Sc2TiBeC4 in Immm, No. 71
functional: r²SCAN
unit cell volume: 165.8 Å³
number of atoms in the cell: 16